Compound & Space group & Case & Method & Frequency below which heat is carried (50%) [cm-1] & Frequency below which heat is carried (90%) [cm-1] \\
\hline
Ca$_{6}$O$_{8}$Pt & Fm$\bar{3}$m & for T = 300 K & r²SCAN & 71 & 235 \\
BaO$_{12}$Sr$_{2}$Y$_{6}$ & P$\bar{6}$ & for T = 600 K & r²SCAN & 73 & 228 \\
double perovskite MgNd$_{2}$O$_{6}$Ti & - & for T = 300 K & r²SCAN & 57 & 132 \\
CdCsSe$_{3}$Y & Cmcm & for T = 300 K & r²SCAN+rVV10 & 42 & 135 \\
CaLa$_{2}$O$_{6}$Zr & R3 & for T = 600 K & r²SCAN & 46 & 94 \\
double perovskite AlO$_{6}$Sr$_{2}$Ta & - & for T = 300 K & r²SCAN & 139 & 372 \\
CoGa2O4 & Imma & at 300 K & r²SCAN+U & 75 & 174 \\
ordered Cd$_{0.5}$Zn$_{0.5}$Te & I$\bar{4}$2d & for T = 300 K & r²SCAN+rVV10 & 25 & 68 \\
BaSrFe4O8 & P-31m & at 300 K & r²SCAN+U & 70 & 267 \\
Cr$_{4}$CuSe$_{8}$Zn & F$\bar{4}$3m & for T = 300 K & r²SCAN & 47 & 106 \\
Zn3As2O6 & P21/c & at 600 K & r²SCAN & 35 & 114 \\
B6O & R-3m & at 300 K & r²SCAN & 158 & 335 \\